DFT results

Task: estimate the r²SCAN result for Li4MgTeO6 [C2, no. 5].
Answer: conduction-band effective mass 0.68 m0